Compound & Symmetry & System & Method & Remark & Surface IP [eV] \\
\hline
monoclinic Rb3SmP2S8 (1 0 -2) surface & #4 & terminated by Rb over 2 S, S (out of PS2), Rb, PS (out of PS2) and P, from the bulk band edges & HSE06 hybrid DFT & 4f levels left out & 5.09 \\
orthorhombic Zn2BeO3 (1 0 0) surface & #44 & - & r²SCAN+rVV10 & - & 6.31 \\
Ca4Al2Si2O11 & C2 & (20-1) surface, ending in half a plane of Ca over O, from the bulk band edges & HSE06 hybrid DFT & - & 6.36 \\
Li2SnSe3 & Cc & (11-1) surface, ending in half a plane of Se over Sn, from the bulk band edges & HSE06 hybrid DFT & - & 7.16 \\